Formula  Symmetry  Case  Method  Remark  Result  experiment
InGaO3(10-12) grown on RbBr(100)  -  -  r2SCAN+rVV10 with HSE06 band edges  -  VBM of InGaO3 relative to RbBr -1.47 eV; CBM of InGaO3 relative to RbBr -3.53 eV  -
orthorhombic Zn3IrCa4  Pmm2  -  DFT (r2SCAN)  -  real dielectric function ε_1(633 nm) -6.1; absorptive part ε_2 of the complex permittivity for 633 nm light 12  -
monoclinic TaGaSrO5  C2/c  at a temperature of 600 K  DFT (r2SCAN)  -  50% thermal conductivity accumulation frequency 54 cm-1; 90% thermal conductivity accumulation frequency 333 cm-1  -
hexagonal GaCuHf4C2  P-6m2  -  DFT (r2SCAN)  -  computed electronic band gap 0.0 eV  -
Cd in contact with ZnSe(001)  -  -  r2SCAN with HSE06 band edges  this method failed a lab check: a barrier's change between two contacts on one III–V crystal; this method failed a lab check: a barrier's change between two nitrides or other such compounds on Si or Ge  φ_Bn 1.07 eV; φ_Bp 1.22 eV  -
monoclinic URb2O2Cl4  C2/m  -  r2SCAN+rVV10  -  O 2p electron count per atom (filled states) 4.4; mean energy of the filled oxygen 2p states measured from the valence band edge -2.56 eV; Cl 3p electron count per atom (filled states) 5.5; mean energy of the filled chlorine 3p states measured from the valence band edge -1.15 eV  -
tetragonal MgCuO2  I4_1/amd  -  DFT (r2SCAN)  -  stiffness coefficient c11 393 GPa; stiffness coefficient c12 139 GPa; stiffness coefficient c13 97.2 GPa; stiffness coefficient c33 137 GPa; stiffness coefficient c44 78.4 GPa; stiffness coefficient c66 145 GPa  -
monoclinic Ce6O5N  C2/m  -  DFT (r2SCAN)  -  density of states at the Fermi energy 0.48 per eV per atom  -
sinoite (Si2ON2)  -  phosphorus at the oxygen position  r2SCAN with HSE06 band edges  -  unpaired-electron count n_unp at a net charge of +3 0.00; unpaired-electron count n_unp at a net charge of +2 1; unpaired-electron count n_unp at a net charge of +1 0.00; unpaired-electron count n_unp at a net charge of 0 1; unpaired-electron count n_unp at a net charge of -1 0.00  -
rhombohedral Hg3BeTeS3  R3m  -  PBEsol+D3  -  E_f -0.4 eV per atom  -
glassy Zr33.33O66.67  -  europium at the zirconium position, mean over sites, Fermi level at the valence band's top, against distorted bcc Eu and ω-Zr  DFT (r2SCAN)  the same calculation in HSE06 failed its lab check; a learned potential made the glass  formation energy E^f[X^q] at q = 0 4.21 eV; formation energy E^f[X^q] at q = -1 4.53 eV; formation energy E^f[X^q] at q = -2 7.50 eV  -
monoclinic Hg4SiS6  Cc  -  DFT (r2SCAN)  -  energy above hull (E_hull) 13 meV atom⁻¹; cohesion energy 2.57 eV per atom; crystallographic density D_x 6.47 g/cc; formation energy per atom including spin-orbit coupling -0.376 eV per atom  density = 6.67 g/cm³ (monoclinic)
Rb3PaGe2Te6  C2/m  -  r2SCAN+rVV10  -  main component V_zz of the EFG tensor at Pa 14.8 ×10²¹ V/m²; EFG asymmetry (Pa) 0.02; main component V_zz of the EFG tensor at Ge -1.60 ×10²¹ V/m²; EFG asymmetry (Ge) 0.02; abs(C_Q) for Ge 7.57 MHz; highest pure quadrupole resonance frequency of germanium 1.26 MHz  -
monoclinic PdMgLa2O6  P2_1/c  -  DFT (r2SCAN)  -  average volume per atom 12 A^3/atom  -
tetragonal ZnPt2Hf  P4/mmm  -  DFT (r2SCAN)  -  ρ × λ parallel to the c axis 5.428 10⁻¹⁶ Ω m²  -
tetragonal ZnNdSbO  P4/nmm  at a temperature of 300 K  DFT (r2SCAN)  -  50% thermal conductivity accumulation frequency 52 cm-1; 90% thermal conductivity accumulation frequency 349 cm-1  -
NaVO2F2  P21  -  DFT (r2SCAN)  -  abs(C_Q) for V 5.96 MHz; highest pure quadrupole resonance frequency of vanadium 1.17 MHz  -
monoclinic ZnCu3Ca3  C2/m  -  DFT (r2SCAN)  -  Cu 3d electron count per atom (filled states) 9.9; centroid of the occupied Cu 3d PDOS (E_F = 0) -3.06 eV; Zn 3d electron count per atom (filled states) 10; centroid of the occupied Zn 3d PDOS (E_F = 0) -7.44 eV  -
monoclinic Zn2PdCa2  C2/c  -  DFT (r2SCAN)  -  average volume per atom 22 A^3/atom  -
rhombohedral Ga2IrLi4  R-3m  -  DFT (r2SCAN)  -  E_f -0.4 eV per atom  -
melt-quenched amorphous Co72Ta10Si18  -  -  DFT (r2SCAN)  a learned potential made the glass; this method failed its lab check  κ_ph at 300 K 0.75 W m-1 K-1  -
monoclinic CuBaBSe3  C2/m  -  r2SCAN+rVV10  -  energy above hull (E_hull) 83 meV atom⁻¹; cohesion energy 4.35 eV per atom; crystallographic density D_x 5.13 g/cc  -
rhombohedral CaRa2C6O6N6  R-3  -  DFT (r2SCAN)  -  main component V_zz of the EFG tensor at N -5.60 ×10²¹ V/m²; EFG asymmetry (N) 0.85; abs(C_Q) for N 2.77 MHz; highest pure quadrupole resonance frequency of nitrogen 2.67 MHz  -
triclinic C30H28N2NiS4  P-1  -  r2SCAN+rVV10  -  hole mass along the a-axis 15 m_0  -
Ag2S3  Fdd2  electrons  r2SCAN + spin-orbit coupling  The undoped crystal's own electrons and holes change the coefficient by 10 μV/K or more up to 10¹⁸ per cm³ at 900 K, and the second set's often at heavier doping and lower temperature too. Those values hang on the gap, and on giving electrons and holes the same relaxation time. r2SCAN usually makes a gap too narrow. HSE06 gives these bands a gap of 1.71 eV  peak relaxation-time-normalized power factor at 300 K with S at least 100 μV K⁻¹ in absolute value 11 ×10¹⁰ W/(m K² s)  -
tetragonal ordered In0.25Al0.75P  I-42m  -  DFT-PBEsol  -  lowest zone-center optical phonon frequency (negative if imaginary) 101.2 cm-1; average κ_L at 300 K 24.85 W m-1 K-1; κ_ph(300 K) perpendicular to the c axis 25.84 W m-1 K-1; lattice thermal conductivity parallel to c (300 K) 22.87 W m-1 K-1; average lattice thermal conductivity of the isotopically pure crystal at 300 K 24.91 W m-1 K-1  -
rhombohedral MnTi3V2P6O24  R3  -  r2SCAN+U shifted to the HSE06 gap  -  computed absorption onset relative to the band gap 0.07 eV; photon energy hν at the 10 per micron onset of direct absorption 1.89 eV; direct-transition absorption coefficient α(589 nm) 1.4 per μm; ideal PCE at 0.5 μm absorber thickness (direct transitions only) 23.9 %  -
monoclinic Tm2Na2B2TeO10  P2_1/c  at a temperature of 300 K  DFT (r2SCAN)  -  median mean free path of heat carriers 32 nm; median group velocity v_g of the heat carriers 2.7 km s⁻¹; median lifetime of heat-carrying phonons 9.6 ps  -
rhombohedral GaZnAsS  R3m  -  BEEF-vdW  -  average volume per atom 22 A^3/atom  -
tetragonal PdCs2I2Br4  I4/mmm  valence-band holes  HSE06 + spin-orbit coupling  -  peak relaxation-time-normalized power factor at 300 K with S at least 100 μV K⁻¹ in absolute value 8.3 ×10¹⁰ W/(m K² s)  -
MnPt(110)/hexagonal MoTe2(0001)  -  -  r2SCAN+rVV10 with HSE06 band edges  this method failed a lab check: a barrier's change between two metals on one substrate  φ_Bn 0.323 eV; φ_Bp 0.885 eV  -
inverse spinel SnMg2O4  Imma  chlorine at the oxygen position, lattice site 8h, frac. coords 0 0.02 0.24, in the growth limit where the defect forms most readily  r2SCAN with HSE06 band edges  further charges may be stable  formation energy at the VBM for charge state +1 -1.62 eV; formation energy at the VBM for charge state -1 7.72 eV  -